Simulation summary

formula	space group	functional	result
TaWNbC3	P3m1	r²SCAN	volume of the conventional unit cell 65.53 Å³; number of atoms in the cell 6
CuZn2AlTe4	I-42m	r²SCAN+rVV10	cell volume V 441.0 Å³; number of formula units Z 2; volume per atom 27.56 Å³
C2H8Cl3CuN	P-1	r²SCAN+rVV10	unit-cell volume 684.0 Å³; number of formula units Z 4
Pd2Bi	I4/mmm	r²SCAN+rVV10	unit-cell volume (Z = 2) 110.0 Å³
WBeB2	Pnma	r²SCAN	cell volume (16 atoms) 135.8 Å³; volume per atom 8.490 Å³
Sc3In5	Cmmm	HSE06	volume of the conventional unit cell (16 atoms) 362.0 Å³
Sr2Pt6Al	C2/m	r²SCAN+rVV10	unit cell volume 337.7 Å³; number of formula units Z 2
Rh2TiSi	I4/mmm	r²SCAN	unit cell volume 108.7 Å³; number of atoms in the cell 8
BaZn2Ga2	P4/nmm	PBE	unit cell volume 227.3 Å³; number of atoms in the cell 10
NaGeP	P3m1	PBEsol	cell volume V 64.48 Å³; number of formula units Z 1
BaSiGe	Amm2	PBEsol	cell volume (Z = 2) 156.7 Å³
Sr3Cd2Sb2F4	I4/mmm	r²SCAN+rVV10	conventional cell volume (Z = 2) 468.4 Å³